According to SevenNet-l3i5 (machine-learned potential), LaRuPtSi2 [P4/nmm] has a volume of the unit cell (Z = 2) of 181.3 Å³.
At the PBE+D3(BJ) level, InSbTe3 [C2/m] shows a cell volume V (Z = 4) of 616.0 Å³.
According to r²SCAN, InAlPAs [P-4m2] has a cell volume V of 193.6 Å³ and a number of formula units Z of 2.
According to r2SCAN+rVV10, C14H17NO3S [P21] has a unit cell volume (Z = 2) of 637.9 Å³ and a volume per atom of 8.860 Å³.
At the r²SCAN level, Hf2PtGe2 [C2/m] shows a unit-cell volume of 353.9 Å³ and a number of formula units Z of 4.
According to GGA-PBEsol, YSc2Hf3C3N3 [Cm] has a volume of the unit cell of 295.1 Å³ and a number of formula units Z of 2.
At the GFN1-xTB (tight binding) level, GeSi3 [P3m1] shows a cell volume V of 90.23 Å³, a number of atoms in the cell of 4 and a volume per atom of 22.56 Å³.
At the GGA-PBEsol level, Ga3PAs2 [Imm2] shows a unit cell volume (Z = 2) of 261.1 Å³.
At the r2SCAN+D4 level, TaO(AsO4) [Cc] shows a cell volume V of 373.5 Å³ and a number of formula units Z of 4.
According to MACE-MPA-0 (machine-learned potential), Hf5Si [R32] has a unit-cell volume (hexagonal axes, 18 atoms) of 369.1 Å³.
At the r2SCAN+rVV10 level, CaMgSb [I4/mmm] shows a unit-cell volume of 316.9 Å³, a number of formula units Z of 4 and a volume per atom of 26.41 Å³.
According to SevenNet-0 (machine-learned potential), Zr3Nb3Ge2Si [P-62m] has a unit-cell volume (Z = 1) of 166.2 Å³.
According to GGA-PBEsol, Ti3Rh2Pt [P4/mmm] has a cell volume V of 87.83 Å³, a number of formula units Z of 1 and a volume per atom of 14.64 Å³.
According to r2SCAN+D3(BJ), Na2La2Sn3O10 [I4/mmm] has a unit cell volume (34 atoms) of 471.8 Å³.
At the GGA-PBE level, Sn2Pb3Si3 [Pm] shows a cell volume V (Z = 1) of 259.1 Å³.
At the r²SCAN level, Zr6FePd2 [P-62m] shows a volume of the conventional unit cell of 176.3 Å³ and a number of atoms in the cell of 9.